DFT results

DFT (r2SCAN) run on Au₉Sr₂Ba in R3̄m finished: Ba 5d PDOS at E_F (states/eV/Ba atom) = 0.58, Sr 4d PDOS at E_F (states/eV/Sr atom) = 0.53, Au 5d PDOS at E_F (states/eV/Au atom) = 0.12
DFT (r2SCAN) run on AgPtPuO6 in P-31c finished: magnitude of the Pu spin magnetic moment with spin-orbit coupling = 1.25 μB
r2SCAN+U run on Cr₂Ba₂CsF₁₁ in I4/mmm finished: pressure dependence ∂ν_i/∂P of the highest-frequency vibration = 19.1 cm-1/GPa, Grüneisen parameter of the highest-frequency mode = 1.27, lowest mode Grüneisen constant from 50 cm-1 upwards = 0.22, K = 41 GPa
hybrid DFT (HSE06) run on C₄H₈Cl₂O in C2/c finished: theoretical smallest direct gap = 5.50 eV, theoretical band gap with SOC = 5.50 eV
DFT (r2SCAN) run on Au₂CaBaP₂ in P3̄m1 finished: ρλ along the worst axis = 303 ×10⁻¹⁶ Ω m²
DFT-PBEsol run on GaIn₃As₃Sb in Pm, uniaxially strained by +1.5% along [001] finished: minimum optical phonon frequency ω_min at the Γ point (imaginary modes negative) = 31.00 1/cm
WC run on AuBaGe₃ in I4mm finished: density of states N(E) averaged over approximately E_F ± 0.2 eV = 0.254 states/eV per atom
DFT (r2SCAN) run on TaGaSrO₅ in C2/c finished: κ_ph,a (300 K, r2SCAN BTE) = 4.45 W/m·K, BTE-calculated b-direction phonon thermal conductivity κ_ph at 300 K in r2SCAN = 3.13 W/m·K, r2SCAN BTE lattice thermal conductivity along c at 300 K = 4.18 W/m·K, phonon MFP at 50% of cumulative κ_L at 300 K from the Boltzmann transport equation with r2SCAN = 21.7 nm, κ_L (avg., isotopically pure, 300 K, r2SCAN-BTE) = 4.16 W/m·K, fractional four-phonon contribution to the inverse lifetime of heat-carrying phonons at 300 K from Boltzmann transport theory at the r2SCAN level = 8.5 %
PET-MAD-S 1.6 (machine-learned potential) run on PbTi₈Ge₃ in Imm2, at 2.5 gigapascals finished: minimum optical phonon frequency ω_min at the Γ point (imaginary modes negative) = 81.68 1/cm
r2SCAN with HSE06 band edges run on lutetium molybdate in Pbcn, V_O, defect on 8d at 0.24, 0.32, 0.48, under the growth conditions where it forms most easily finished: formation energy (charge +2, Fermi level at VBM) = -4.44 eV, formation energy (charge +1, Fermi level at VBM) = -0.97 eV, formation energy (charge 0, Fermi level at VBM) = 2.91 eV, formation energy (charge -1, Fermi level at VBM) = 8.60 eV
r2SCAN+rVV10 run on Cd5Se4S in P3m1 finished: occupation n_4d per Cd atom = 10, mean energy of the filled cadmium 4d states measured from the valence band edge = -7.89 eV, occupation n_4p per Se atom = 5.2, mean energy of the filled selenium 4p states measured from the valence band edge = -2.04 eV, occupation n_3p per S atom = 5.2, mean energy of the filled sulfur 3p states measured from the valence band edge = -2.37 eV
r2SCAN+rVV10 run on potassium tetrachloroborate in P2₁/m finished: m_e* = 0.63 m₀
r2SCAN+rVV10 run on SnZn₂Sb₂ in Cmcm finished: formation enthalpy = -0.03 eV per atom
DFT-PBEsol run on ScZrRuCo in F-43m, on the lattice of ScZrRuIr finished: density of states N(E) averaged over approximately E_F ± 0.2 eV = 0.516 states/eV per atom, largest local magnetic moment (spin contribution) = 0.083 μB
hybrid DFT (HSE06) run on PtAgBi in F-43m finished: theoretical energy gap = 0.00 eV
DFT (r2SCAN) run on Co₃Fe₃Si₂ in R3m finished: small-sphere absorption in water over the 400–700 nm range = 13 μm²/μm³, small-sphere absorption in water over the 700–1350 nm range = 6.9 μm²/μm³